Calculated properties

At the r2SCAN+D3(BJ) level, the CsTeSe$_3$(001) surface (space group P2$_1$/c, No. 14) (19.6 Å thick film) shows a surface ionization energy of 3.91 eV.
According to hybrid DFT (HSE06), the Ca$_3$C$_3$Cl$_2$(130) surface (space group Cmcm, No. 63) (outermost layer Cl, subsurface Ca, from the bulk band edges) has a surface ionization energy of 3.76 eV.